DFT results

[r²SCAN+rVV10 with HSE06 band edges] cubic SrO(100) deposited on SiC(110) [F-43m]: valence-band edge of the film above that of the substrate = -0.221 eV, conduction-band edge of the film above that of the substrate = 2.33 eV
[r²SCAN+rVV10] Au(111) bonded to Y2SiO5(−111) (remark: this method failed a lab check: a work of adhesion's change between two substrates): ideal work of separation = 0.820 J/m², metal–substrate work of adhesion Wa (not exceeding 2σ_metal) = 0.817 J/m², Young–Dupré contact angle = 109 deg
[r²SCAN+U] monoclinic LaFe4Cm3O12 [Pm, #6]: mh* (∥ b) = 4.2 m_e, m*h (3° off [101]) = 4.8 m_e, m*h (2° off [10−1]) = 5.3 m_e
[r2SCAN meta-GGA] orthorhombic Rh5Pt6Cu [Immm, #71]: density of states at the Fermi energy = 1.33 per eV per atom
[r2SCAN meta-GGA] monoclinic CuP2 [C2/c, #15]: L* value = 72, color coordinate a* = -2, yellowness (b*) = -3, CIELAB chroma = 3
[r2SCAN meta-GGA] tetragonal NiPt4Zn5 [P4/mmm, #123]: nearest-neighbour bond length d(Ni–Zn) = 2.49 Å, nearest-neighbour bond length d(Pt–Zn) = 2.65 Å
[rev-vdW-DF2] rhombohedral Lu2S3 [R-3m, #166]: electron effective mass m* = 0.54 m_e
[PET-OMAD-S (machine-learned potential)] cubic ScIn3N4 [Pm-3m, #221]: K0 = 183 GPa
[PET-MAD-S 1.6 (machine-learned potential)] Ca2CuO3 [Immm], +0.5% uniaxial strain along [001]: softest optical mode frequency at q = 0 (negative if unstable) = 165.8 cm⁻¹
[r2SCAN meta-GGA] cubic YbB6 [Pm-3m, #221]: optical absorption per unit volume of a small spherical particle in water between 400 and 700 nm = 5.0 μm²/μm³, optical absorption per unit volume of a small spherical particle in water between 700 and 1350 nm = 10 μm²/μm³
[DFT (PBEsol)] trigonal Ca2MnO3 [P-3m1, #164]: softest optical mode frequency at q = 0 (negative if unstable) = 83.07 cm⁻¹
[r2SCAN meta-GGA] NaNi3H6 [C2/m]: density = 3.73 g cm⁻³, E_hull (compound itself excluded from the hull) = -3 meV atom⁻¹, crystal binding energy relative to isolated atoms = 3.03 eV atom⁻¹, density of states at the Fermi level = 0.21 per eV per atom
[PET-OMat-S (machine-learned potential)] cubic MgCu4Al [F-43m, #216], on the lattice of MgCu4In (remark: without LO-TO splitting): ω_max(Γ) = 299 cm⁻¹
[PET-OMAD-S (machine-learned potential)] B19 MoRh, -1.2% uniaxial strain along [010]: atomic volume = 14 Å^3/atom
[r²SCAN+U] FePa2GeO8 [Cmmm]: electron effective mass mn* (density of states) = 9.5 m_e, Nc at 300 K = 7.3e+20 cm⁻³, CB1–CB2 separation within the CBM spin channel = 0.01 eV, hole density-of-states effective mass = 20 m_e, effective density of states for holes at T = 300 K = 2.2e+21 cm⁻³, E(VB) − E(VB−1) in the spin channel of the valence-band maximum = 0.48 eV
[r2SCAN meta-GGA] monoclinic Ba2ZnGe [P21/m, #11]: reflectance dip wavelength = 550 nm, dip reflectance = 39 %
[HSE06 hybrid DFT] Fr2RuF6 [P-3m1]: calculated Eg = 2.5 eV
[r2SCAN meta-GGA] cubic Ba2BiTeO6 [Fm-3m, #225]: ε1 at 633 nm = 5.1, imaginary dielectric function ε2(633 nm) = 0.59
[r2SCAN meta-GGA] cubic Ta3CoAl2N [Fd-3m, #227]: electronic density of states N(EF) with SO coupling = 0.48 per eV per atom, cohesive energy including spin-orbit coupling = 6.33 eV atom⁻¹
[HSE06 hybrid DFT] monoclinic Y4Ga2O9 [P21/c, #14], Cr replacing Ga: trap level Et − Ev (3+/2+) = 0.62 eV, trap depth Ec − Et (3+/2+) = 4.72 eV, trap level Et − Ev (2+/+) = 1.38 eV, trap depth Ec − Et (2+/+) = 3.96 eV, trap level Et − Ev (+/0) = 3.15 eV, donor ionization energy (+/0) = 2.19 eV
[DFT (PBEsol)] orthorhombic BaTiO3 [Amm2, #38]: softest optical mode frequency at q = 0 (negative if unstable) = -72.84 cm⁻¹, average high-frequency dielectric constant = 6.054, n∞ (orientational average) = 2.461 [experiment: refractive index = 2.395 (orthorhombic, at 589 nm, least principal value); BaTiO3 (P4mm): electronic permittivity = 5.4]
[r2SCAN meta-GGA] Sr7Ru4O19 [C2/m]: phonon free energy Fph(50 K) = 57 meV atom⁻¹, phonon free energy Fph(100 K) = 54 meV atom⁻¹, phonon free energy Fph(200 K) = 42 meV atom⁻¹, phonon free energy Fph(298 K) = 22 meV atom⁻¹, phonon free energy Fph(600 K) = -78 meV atom⁻¹, phonon free energy Fph(1000 K) = -268 meV atom⁻¹
[DFT (PBEsol)] tetragonal HfNb4Mo [P4/mmm, #123], (110) face: E_surf = 2.3 J/m²
[r2SCAN meta-GGA] tetragonal Pd2ZnAl [P4/mmm, #123]: formation energy = -0.8 eV atom⁻¹